DFT results

| Crystal | Symmetry | Case | Functional | Remark | Result | measured |
|---|---|---|---|---|---|---|
| AlB2P3 | P3m1, #156 | pressurized to 8 GPa | r²SCAN | - | lattice constant a 3.337 Å; lattice constant c 8.485 Å; density 2.872 g/cm³; mean distance to the nearest neighbour 1.998 Å; shortest distance from P to its first shell of neighbours 1.940 Å; longest distance from P to its first shell of neighbours 2.021 Å | - |
| Cs2SCl6 | Fm-3m, #225 | - | r2SCAN+rVV10 | - | energy above hull 0.0 meV/atom; cohesive energy 2.70 eV/atom; density 3.27 g/cm³ | - |
| cubic FeBaO3 | Pm-3m, #221 | - | r2SCAN+U | - | colour CIELAB (L*) 57; colour CIELAB (a*) 11; colour CIELAB (b*) -16; colour CIELAB (C*) 19 | - |
| La3Ir3Sb4 | I-43d | - | r²SCAN | - | states at Fermi level with spin-orbit coupling 0.81 per eV per atom | - |
| MgCaSrAsSb | Cmc2_1, #36 | - | TPSS | - | mean electron effective mass 0.31 m_e | - |
| Ruddlesden-Popper Ti2Ca3O7 | - | antisite Ti on the Ca sublattice (Ti_Ca), site 8b, x/a = 0.19, y/b = 0.24, z/c = 0.08 | r2SCAN with HSE06 band edges | further charges may be stable | transition level above valence band (+2/+1) 3.81 eV | - |
| B-tantala (001) | - | film thickness 10.7 Å | r²SCAN | - | surface energy 1.76 J/m2 | - |
| Cd4SSe3 | Pmn2_1, #31 | Te at the Se position (Te_Se) (site 1 of 2), 1 in every 12 substituted | HSE06 | - | calculated widest gap near the Fermi level 1.658 eV; calculated gap between filled and empty levels 1.658 eV | - |
| SrMg2N2 | P-3m1 | electrons | r2SCAN+SOC | - | Seebeck coefficient at 300 K (doping 1e+18 per cm³) -487 μV/K; Seebeck coefficient at 300 K (doping 1e+19 per cm³) -304 μV/K; Seebeck coefficient at 300 K (doping 1e+20 per cm³) -150 μV/K; Seebeck coefficient at 300 K (doping 1e+21 per cm³) -45 μV/K | - |
| BaNi3Ag2 | P6/mmm | on the lattice of BaPt3Ag2 | MACE-MPA-0 (machine-learned potential) | without LO-TO splitting | highest zone-center phonon frequency 150 cm-1 | - |
| La6IrO12 | R-3 | - | r²SCAN | - | formation energy -3.13 eV/atom | - |
| Ba3MnO8P | R3m, #160 | - | HSE06 | - | largest atomic moment 1.51 μB; magnetisation 0.00 T; lead of parallel spins over the best other order -1 meV per magnetic atom | - |
| PtSiGe | P4/nmm | 1 + 1 superlattice | PBEsol | - | density of states within about 0.4 eV of the Fermi level 0.368 states/eV per atom | - |
| Mn3GeN | I4/mcm, #140 | - | r2SCAN+SOC | - | magnetic anisotropy constant 0.39 MJ/m³; magnetic anisotropy energy 0.051 meV per magnetic atom; magnetic anisotropy field 1.6 T; magnetic hardness parameter 1.15; bound on the energy product 73 kJ/m³; spin magnetisation 0.61 T | saturation moment per atom = 0.158 μB (T4 tetragonal, approximate, extrapolated to 0 K and infinite field) |
| ZrGe2O6 | Pbcn | - | r²SCAN | - | calculated Kane energy of the transition across the least direct gap 0.67 eV | - |
| YScMg6 | P4/mmm | - | r²SCAN | - | reflectance (450 nm) 54 %; reflectance (550 nm) 61 %; reflectance (633 nm) 61 %; reflectance (650 nm) 60 % | - |